First-principles data

Q: What does r2SCAN give for BaMgIrO6 in P312?
A: The mean atomic volume is 14.9 Å³/atom.

Task: estimate the r2SCAN+rVV10 result for RhTaMoO7 in P21/c.
Answer: mean atomic volume 11.3 Å³/atom

Task: estimate the r2SCAN+D3(BJ) result for CdFr2H4 in I4/mmm.
Answer: mean atomic volume 20.8 Å³/atom

Task: estimate the r2SCAN result for Pr2C3O9 in I2_13.
Answer: mean atomic volume 15.1 Å³/atom